Task: estimate the PBEsol result for tetragonal Ni2AuCuN in P4/mmm.
Answer: unit cell volume 55.17 Å³ and number of atoms in the cell 5

Q: What does HSE06 give for trigonal BaLa2Be2HfO8 in P-3?
A: The conventional cell volume is 181.0 Å³ and the number of atoms in the cell is 14.

Task: estimate the r²SCAN result for Cd4STe3 in Pmm2.
Answer: unit cell volume 260.1 Å³, number of atoms in the cell 8 and volume per atom 32.51 Å³

Task: estimate the r2SCAN+rVV10 result for orthorhombic FrAuS in Cmcm.
Answer: volume of the unit cell 407.8 Å³ and number of formula units Z 4

Q: What does MACE-MPA-0+D3(BJ) (machine-learned potential) give for Zn2Sc3GaO8 in R-3m?
A: The unit cell volume (hexagonal axes) is 491.3 Å³ and the number of formula units Z is 3.

Q: What does PBE give for cubic PdSb2 in Pa-3?
A: The conventional cell volume (12 atoms) is 287.6 Å³ and the volume per atom is 23.97 Å³.

Q: What does r²SCAN give for tetragonal Nb2MnCo9 in P4/mmm?
A: The cell volume V (12 atoms) is 142.8 Å³.

Q: What does SevenNet-0 (machine-learned potential) give for orthorhombic Zr6Cr3Ir2Au in Cmmm?
A: The volume of the unit cell is 426.6 Å³, the number of formula units Z is 2 and the volume per atom is 17.77 Å³.